Computed values

- orthorhombic Pd<sub>3</sub>Ag<sub>4</sub>Au in No. 71: r2SCAN CIE L* 82, color coordinate a* 2, CIE 1976 b* coordinate 5, C* 5